DFT results

[BEEF-vdW] niobium(IV) carbide [P-6m2]: unit cell volume = 23.30 Å³, number of atoms in the cell = 2
[DFT-r2SCAN] Rh3Re2Ta [P2/c]: unit cell volume (Z = 2) = 174.5 Å³, volume per atom = 14.54 Å³